Computed values

r²SCAN run on NaIrO3 in Cmcm finished: cohesive energy with spin-orbit coupling = 4.42 eV/atom
r²SCAN run on TaVO5 (tantalum vanadium oxide) in Pnma finished: cohesive energy with spin-orbit coupling = 6.60 eV/atom